Computed values

crystal, symmetry, functional, result
YSc2In3Se6, C2/m, r2SCAN+rVV10 and r2SCAN, hole Frohlich coupling 0.952; hole polaron binding 19 meV; hole polaron mass 0.25 m_e; mean longitudinal polar phonon 20 meV
C12H16AgBF4N4O2, P-4, r2SCAN+rVV10 and r2SCAN, hole Frohlich coupling 13.6; mean longitudinal polar phonon 19 meV